compound & symmetry & method & result \\
\hline
CuGe2P3 & Imm2 & HSE06 & unit cell volume (Z = 2) 230.9 Å³; volume per atom 19.24 Å³ \\
ZrAgGa & F-43m & PBEsol & unit cell volume 239.1 Å³; number of atoms in the cell 12 \\
CoNi3GeSi3 & Pm, #6 & PET-OMat-S (machine-learned potential) & unit cell volume 99.20 Å³; number of formula units Z 1 \\
PbTcO4I & C2/m, #12 & r2SCAN+rVV10 & unit cell volume 630.8 Å³; number of formula units Z 4 \\
Pb4Sb2O & I4/mmm, #139 & PBEsol & unit cell volume 386.3 Å³; number of formula units Z 2; volume per atom 27.59 Å³ \\
Ti2Pt3Ga & P4/mmm, #123 & revTPSS & unit cell volume (6 atoms) 91.27 Å³ \\
CaPS3 & R-3, #148 & HSE06+D3 & unit cell volume (hexagonal axes) 728.8 Å³; number of formula units Z 6; volume per atom 24.29 Å³ \\
B1 yttrium monophosphide & - & PBEsol & unit cell volume 175.9 Å³; number of atoms in the cell 8; volume per atom 21.99 Å³ \\
La2CH2 & I-4m2 & PBEsol & unit cell volume (10 atoms) 250.4 Å³ \\
Cs2PtC2 & P-3m1 & PET-MAD-S 1.6 (machine-learned potential) & unit cell volume 144.9 Å³; number of atoms in the cell 5 \\
zinc-blende gallium(III) antimonide & F-43m, #216 & MS2 & unit cell volume (Z = 4) 228.5 Å³ \\
RuCo2Ni2Si10 & R3m, #160 & r2SCAN & unit cell volume (hexagonal axes) 588.8 Å³; number of formula units Z 3 \\
B2 TiRh & Pm-3m, #221 & SevenNet-0 (machine-learned potential) & unit cell volume 30.16 Å³; number of formula units Z 1; volume per atom 15.08 Å³ \\
Ru2AlGa3 & C2, #5 & PBEsol & unit cell volume (12 atoms) 166.7 Å³; volume per atom 13.89 Å³ \\
CaLaS2F & P4/nmm, #129 & HISS+SOC & unit cell volume (10 atoms) 227.9 Å³; volume per atom 22.79 Å³ \\
BeZnSn2P2As2 & P1, #1 & PET-OMat-S (machine-learned potential) & unit cell volume 183.8 Å³; number of atoms in the cell 8 \\